Q: What does DFT-r2SCAN give for silicon (space group Ia$\bar{3}$, No. 206) (-1% biaxial strain in the (001) plane)?
A: The theoretical band gap is 0.00 eV.
When unstrained Si (BC8, Ia-3) is measured, the band gap is 0.03 eV (direct).

Q: What does MS1 give for La2Si2O7 (space group C2/m)?
A: The theoretical band gap is 5.19 eV.

Q: What does GLLB-SC give for Ba2SrMgS4 (space group P2/m)?
A: The theoretical band gap is 4.20 eV.

Task: estimate the DSH result for FeCuC5N6O (space group I4mm) (+2.4% biaxial strain in the (001) plane, other dimensions held).
Answer: theoretical band gap 6.49 eV